Calculated properties

Formula & Symmetry & Method & Energy of formation [eV/atom] \\
\hline
SnHgCs2Se4 & No. 121 & r²SCAN & -0.89 \\